{"compound": "tetragonal lanthanum tin telluride La₄SnTe₃", "space_group": "I4/mmm, no. 139", "method": "r²SCAN", "unit-cell volume [Å³]": 556.0, "number of atoms in the cell": 16, "volume per atom [Å³]": 34.75}
{"compound": "monoclinic Ca₂AgNi₂(AsO₄)₃", "space_group": "P2₁/c, no. 14", "method": "r2SCAN+U", "unit cell volume (Z = 4) [Å³]": 991.2}
{"compound": "monoclinic AgNCO", "space_group": "Pm, no. 6", "method": "r2SCAN+rVV10", "unit cell volume (Z = 2) [Å³]": 106.6}
{"compound": "trigonal ScTlSe₂O₈", "space_group": "P3̄m1, no. 164", "method": "MS2", "volume of the conventional unit cell [Å³]": 207.6, "number of atoms in the cell": 12, "volume per atom [Å³]": 17.30}
{"compound": "rhombohedral Li₂Ba₃C₆S₄", "space_group": "R3̄m, no. 166", "method": "r2SCAN+rVV10", "unit-cell volume (hexagonal axes, Z = 3) [Å³]": 896.0}
{"compound": "LuPdZn", "space_group": "P-62m", "method": "GGA-PBE", "unit cell volume (Z = 3) [Å³]": 171.8}
{"compound": "tetragonal intermetallic W₂Mo₅", "space_group": "I4/mmm, no. 139", "method": "HSE12s", "unit cell volume [Å³]": 216.3, "number of formula units Z": 2}
{"compound": "Sn4Se3S5", "space_group": "Cm", "method": "PET-OMat-S+D3(BJ) (machine-learned potential)", "cell volume V (24 atoms) [Å³]": 573.7}